Eu₃TaAs₃O in Pnma, orthorhombic; r²SCAN+rVV10; quadrupole coupling size (O): 0.113 MHz; highest NQR line (O): 0.031 MHz
Sc₂CrAlC in P4/mmm, tetragonal; r2SCAN; quadrupole coupling size (Cr): 50.7 MHz; highest NQR line (Cr): 25.4 MHz; field gradient Vzz (Al): -0.56 ×10²¹ V/m²; field gradient's asymmetry (Al): 0.00; quadrupole coupling size (Al): 1.99 MHz; highest NQR line (Al): 0.598 MHz
MgZnPdF₆ in P3̄1c, trigonal; r2SCAN; quadrupole coupling size (Zn): 4.88 MHz; highest NQR line (Zn): 1.46 MHz; field gradient Vzz (F): 7.97 ×10²¹ V/m²; field gradient's asymmetry (F): 0.98
NaLi2BP2O8 in P-1; r2SCAN; quadrupole coupling size (B): 0.300 MHz; highest NQR line (B): 0.160 MHz
Co(BF₄)F in C2/c, monoclinic; r²SCAN+U; quadrupole coupling size (B): 0.032 MHz; highest NQR line (B): 0.016 MHz
RbNaHg₂Br₆ in R3̄, rhombohedral; r²SCAN+rVV10; quadrupole coupling size (Na): 0.090 MHz; highest NQR line (Na): 0.045 MHz; field gradient Vzz (Br): -16.6 ×10²¹ V/m²; field gradient's asymmetry (Br): 0.34; quadrupole coupling size (Br): 124 MHz; highest NQR line (Br): 63.2 MHz
HfNi₂Zn in P6₃/mmc, hexagonal; r2SCAN; quadrupole coupling size (Ni): 17.1 MHz; highest NQR line (Ni): 8.56 MHz; field gradient Vzz (Zn): 7.16 ×10²¹ V/m²; field gradient's asymmetry (Zn): 0.00; quadrupole coupling size (Zn): 21.1 MHz; highest NQR line (Zn): 6.34 MHz
K₂NaRuF₆ in P2₁/c, monoclinic; r2SCAN; quadrupole coupling size (Na): 0.184 MHz; highest NQR line (Na): 0.094 MHz; field gradient Vzz (Ru): -23.5 ×10²¹ V/m²; field gradient's asymmetry (Ru): 0.01; quadrupole coupling size (Ru): 261 MHz; highest NQR line (Ru): 78.3 MHz
Sr₂Pt₆GaB in R3̄m, rhombohedral; r2SCAN; quadrupole coupling size (Ga): 48.9 MHz; highest NQR line (Ga): 24.4 MHz; field gradient Vzz (B): -0.18 ×10²¹ V/m²; field gradient's asymmetry (B): 0.00; quadrupole coupling size (B): 0.174 MHz; highest NQR line (B): 0.087 MHz
Y₅Ni₂Zn in I4/mcm, tetragonal; r2SCAN; quadrupole coupling size (Zn): 0.827 MHz; highest NQR line (Zn): 0.248 MHz
CsK₂TaPo₄ in I4̄2m, tetragonal; r²SCAN+rVV10; quadrupole coupling size (K): 2.91 MHz; highest NQR line (K): 1.48 MHz; field gradient Vzz (Ta): -0.31 ×10²¹ V/m²; field gradient's asymmetry (Ta): 0.00; quadrupole coupling size (Ta): 23.9 MHz; highest NQR line (Ta): 5.13 MHz
benitoite-type KCaP₃O₉; r2SCAN; quadrupole coupling size (Ca): 0.371 MHz; highest NQR line (Ca): 0.079 MHz; field gradient Vzz (P): -7.72 ×10²¹ V/m²; field gradient's asymmetry (P): 0.88
Tl₂InSbBr₆ in R3, rhombohedral; r²SCAN+rVV10; quadrupole coupling size (Sb): 77.5 MHz; highest NQR line (Sb): 23.3 MHz
La₂Rh₄Sn₃Sb in P4̄m2, tetragonal; r2SCAN; quadrupole coupling size (Sb): 173 MHz; highest NQR line (Sb): 51.9 MHz
TiNbIn in P6₃/mmc, hexagonal; r2SCAN; quadrupole coupling size (Nb): 7.43 MHz; highest NQR line (Nb): 1.24 MHz; field gradient Vzz (In): 3.47 ×10²¹ V/m²; field gradient's asymmetry (In): 0.00; quadrupole coupling size (In): 64.7 MHz; highest NQR line (In): 10.8 MHz
C14H10ClN3S in P-1; r²SCAN+rVV10; quadrupole coupling size (Cl): 69.8 MHz; highest NQR line (Cl): 35.0 MHz
TiNbCuAu in P4mm; r2SCAN; quadrupole coupling size (Nb): 29.9 MHz; highest NQR line (Nb): 4.99 MHz; field gradient Vzz (Cu): 0.27 ×10²¹ V/m²; field gradient's asymmetry (Cu): 0.00; quadrupole coupling size (Cu): 1.41 MHz; highest NQR line (Cu): 0.705 MHz
Ca₂CuRuO₆ in C2, monoclinic; r²SCAN+U; quadrupole coupling size (Cu): 32.3 MHz; highest NQR line (Cu): 16.2 MHz; field gradient Vzz (Ru): 2.81 ×10²¹ V/m²; field gradient's asymmetry (Ru): 0.07; quadrupole coupling size (Ru): 31.3 MHz; highest NQR line (Ru): 9.37 MHz
C28H32Br2CuN8O2 in P-1; r²SCAN+rVV10; quadrupole coupling size (O): 8.51 MHz; highest NQR line (O): 2.31 MHz; field gradient Vzz (Br): -4.25 ×10²¹ V/m²; field gradient's asymmetry (Br): 0.34; quadrupole coupling size (Br): 31.7 MHz; highest NQR line (Br): 16.2 MHz
ScVCo in Imma, orthorhombic; r2SCAN; quadrupole coupling size (V): 3.88 MHz; highest NQR line (V): 0.824 MHz; field gradient Vzz (Co): -1.57 ×10²¹ V/m²; field gradient's asymmetry (Co): 0.84; quadrupole coupling size (Co): 15.9 MHz; highest NQR line (Co): 3.15 MHz
Sc₂FeIr₅B₂ in P4/mbm, tetragonal; r2SCAN; quadrupole coupling size (B): 0.290 MHz; highest NQR line (B): 0.148 MHz
ZrTi2Pd4Sb4 in I-42m; r2SCAN; quadrupole coupling size (Ti): 1.89 MHz; highest NQR line (Ti): 0.405 MHz
Rb₂PdBr₄Cl₂ in I4/mmm, tetragonal; r²SCAN+rVV10; quadrupole coupling size (Br): 417 MHz; highest NQR line (Br): 209 MHz; field gradient Vzz (Cl): 26.1 ×10²¹ V/m²; field gradient's asymmetry (Cl): 0.00; quadrupole coupling size (Cl): 51.5 MHz; highest NQR line (Cl): 25.7 MHz
Sr₂Ir₂In in C2/c, monoclinic; r2SCAN; quadrupole coupling size (In): 272 MHz; highest NQR line (In): 43.8 MHz